First-principles data

r2SCAN run on Ag6ZnSb (P4/mmm) finished: average imaginary part of the interband relative permittivity (800–2500 nm) = 44